First-principles data

Crystal & Space group & Method & Result \\
\hline
AcRhSi3 & C2/m & r2SCAN & theoretical density 7.26 g/cm³; energy relative to the most stable decomposition products 66 meV per atom; atomisation energy per atom 5.31 eV atom⁻¹; D(E$_F$) 0.30 per eV per atom \\
As4 S1 Sc5 & Immm & r2SCAN & electron–phonon coupling constant λ 0.16; partial λ of the lowest three phonon branches relative to λ$_{tot}$ 6 %; superconducting T$_c$ 0.00 K; anisotropic superconducting transition temperature 0.00 K; renormalized Sommerfeld coefficient γ$_0$(1 + λ$_{ep}$) 5.6 mJ/(K² mol of formula units); density of states at the Fermi level for both spins 0.20 per eV per atom \\